Computed values

compound, space group, functional, energy above hull [meV/atom], cohesive energy [eV/atom], states at Fermi level [per eV per atom], unenhanced Sommerfeld coefficient [mJ/(mol K²)], density [g/cm³]
Zr3Ge, P42/n, DFT-r2SCAN, 8, 5.83, 0.99, 9.36, 6.81